First-principles data

a hexagonal Zr(0001)/hexagonal Al5C3N(0001) Schottky contact was studied in r²SCAN+rVV10 with HSE06 band edges (remark: this method failed a lab check: a barrier's change between two metals on one substrate), where its Schottky barrier Φ_n equals 0.953 eV and its Schottky barrier Φ_p equals 1.35 eV.
Within r²SCAN+U, BaGdFe2O5 (barium gadolinium iron oxide) (space group Pmma, no. 51) is found to have an electron effective mass for density of states calculations of 1.3 m_0, a CB effective density of states at 300 K of 3.6e+19 per cm³, an energy of the next same-spin conduction band above the lowest conduction band of 0.32 eV, an effective mass of holes of 10 m_0, a hole density-of-states effective mass of 15 m_0 and an effective density of states at the valence band edge at 300 K of 1.4e+21 per cm³.
Within r²SCAN, the Ti-Ni-Rh-Sn compound TiNiRhSn (space group I-4m2, no. 119) is found to have an imaginary dielectric function ε_2 (interband only) at 0.5 eV of 23, an imaginary dielectric function ε_2 (interband only) at 0.75 eV of 28, an imaginary dielectric function ε_2 (interband only) at 1 eV of 30, an imaginary dielectric function ε_2 (interband only) at 1.25 eV of 28, an imaginary dielectric function ε_2 (interband only) at 1.5 eV of 31 and an imaginary dielectric function ε_2 (interband only) at 2 eV of 22.
Within r²SCAN, LaGaTiO5 (lanthanum gallium titanium oxide) (space group C2/c, no. 15) is found to have a Fröhlich coupling constant α for electrons of 3.48, an electron-polaron binding energy E_b of 249 meV, a hole polaron coupling constant (Froehlich alpha) of 4.55, a hole polaron binding energy of 331 meV and a mean polar LO phonon energy of 68 meV.
rhombohedral MgCN2(01-12) covered by orthorhombic CsO(011) was studied in r²SCAN+rVV10, where its interface separation energy equals 0.25 J/m2, its shortest nearest-neighbor distance across the interface equals 3.31 Å and its interfacial dipole equals -0.39 eV.
Sr6Sn2Ge (space group P-62m) was studied in r²SCAN, where its bulk modulus equals 30 GPa.
Bi2CoTiO6 (bismuth cobalt titanium oxide) (space group R3, no. 146) was studied in r²SCAN+U, where its average volume of bismuth atoms by Bader partitioning equals 17.8 Å^3, its average volume of cobalt atoms by Bader partitioning equals 9.3 Å^3, its average volume of titanium atoms by Bader partitioning equals 7.0 Å^3 and its average volume of oxygen atoms by Bader partitioning equals 12.5 Å^3.
Within r²SCAN, the Ca-Ni-Zn compound CaNiZn11 (space group C2/m, no. 12) is found to have an imaginary dielectric function ε_2 (interband only) at 0.5 eV of 147, an imaginary dielectric function ε_2 (interband only) at 0.75 eV of 68, an imaginary dielectric function ε_2 (interband only) at 1 eV of 40, an imaginary dielectric function ε_2 (interband only) at 1.25 eV of 30, an imaginary dielectric function ε_2 (interband only) at 1.5 eV of 25 and an imaginary dielectric function ε_2 (interband only) at 2 eV of 24.
Within PET-OMat-S (machine-learned potential), InGa3As2Sb2 (space group R3m, no. 160) (+1.5% biaxial strain in the (11-20) plane) is found to have a volume per atom of 29.0 Å³/atom.
Sr2CuRuO6 (space group I4/m) was studied in r²SCAN, where its stiffness coefficient c11 equals 281 GPa, its stiffness coefficient c12 equals 98.1 GPa, its stiffness coefficient c13 equals 98.2 GPa, its stiffness coefficient c33 equals 153 GPa, its stiffness coefficient c44 equals 50.2 GPa and its stiffness coefficient c66 equals 115 GPa.
Within r²SCAN, the Pd-In-Al compound Pd5InAl2 (space group I4/mmm, no. 139) is found to have a stiffness coefficient c11 of 218 GPa, a stiffness coefficient c12 of 123 GPa, a stiffness coefficient c13 of 140 GPa, a stiffness coefficient c33 of 187 GPa, a stiffness coefficient c44 of 67.9 GPa and a stiffness coefficient c66 of 55.0 GPa.
Zn on S's site in 4H-ZnS (space group P63mc) (site 2a at 0 0 0.19) was studied in r²SCAN with HSE06 band edges (remark: further charges may be stable), where its ε(+2/+1) − E_v equals 1.74 eV, its E_c − ε(+2/+1) equals 1.66 eV, its ε(+1/0) − E_v equals 1.99 eV, its E_c − ε(+1/0) equals 1.41 eV, its ε(0/-1) − E_v equals 2.78 eV and its E_c − ε(0/-1) equals 0.63 eV.
Within r²SCAN, CoRuTe4 (space group P21/c) is found to have a magnitude of C_Q(Ru) of 53.6 MHz and a highest NQR transition frequency for Ru of 15.6 MHz.
Li5CoF8 (lithium cobalt fluoride) (space group Cmmm, no. 65) was studied in r²SCAN+U, where its closest Co–F contact distance equals 1.84 Å and its closest Li–F contact distance equals 1.91 Å.
Within PET-OMAD-S (machine-learned potential), WN2 (tungsten dinitride) (space group Fd-3m, no. 227) (+1.2% biaxial strain in the (001) plane) is found to have an energy difference ΔE with respect to the unstrained lattice of 1.898 meV per atom and an average in-plane stress (tensile positive) of 1.002 GPa.
Within r²SCAN, Rb4BeP2 (rubidium beryllium phosphide) (space group R-3m, no. 166) is found to have a formation energy from the elements of -0.49 eV per atom.
Within r²SCAN+rVV10, Sr5TeSe4 (space group I4/m) is found to have a F_vib(50 K) of 20 meV per atom, a F_vib(100 K) of 15 meV per atom, a F_vib(200 K) of -11 meV per atom, a F_vib(298 K) of -49 meV per atom, a F_vib(600 K) of -208 meV per atom and a F_vib(1000 K) of -480 meV per atom.
the Ti2AlN/c-BN(110) contact was studied in r²SCAN, where its interfacial energy equals 0.84 J/m2.
C10H8N2O8Se2V2 (space group P-1, no. 2) was studied in r²SCAN+rVV10, where its in-plane effective electron mass m*_e,∥ equals 9.2 m_0, its electron effective mass for density of states calculations equals 6.2 m_0, its CB effective density of states at 300 K equals 3.8e+20 per cm³, its energy of the next same-spin conduction band above the lowest conduction band equals 0.01 eV, its effective mass of holes equals 34 m_0 and its in-plane m_h* equals 30 m_0.
Within r²SCAN with HSE06 band edges, a calcium vacancy in diopside (calcium magnesium metasilicate) (in the growth that favours it most) is found to have a ΔE_f(q = -1) with the Fermi energy at the VBM of 4.86 eV and a ΔE_f(q = -2) with the Fermi energy at the VBM of 7.38 eV.
Within r²SCAN, the Ce-Os compound Ce3Os (space group Pnma, no. 62) is found to have a total m_s (with SOC) of 3.45 μB per formula unit.
TaO(PO4) (tantalum oxyphosphate) (space group Cc, no. 9) was studied in r²SCAN, where its Fröhlich coupling constant α for electrons equals 4.02, its electron-polaron binding energy E_b equals 278 meV and its mean polar LO phonon energy equals 66 meV.
C7H5Br2NO2 (space group P-1, no. 2) (+2% uniaxial strain along [010]) was studied in r²SCAN+D3(BJ), where its hole effective mass (harmonic mean over directions) equals 2.740 m_0, its energy difference ΔE with respect to the unstrained lattice equals 0.353 meV per atom and its stress along the uniaxial loading direction (positive for tension) equals 0.453 GPa.
Within HSE, Ra3Mn2IrO9 (space group R-3m) is found to have a maximum absolute site-projected moment within Mn spheres of 3.24 μ_B, a maximum absolute site-projected moment within Ir spheres of 0.92 μ_B and a maximum absolute site-projected moment within O spheres of 0.16 μ_B.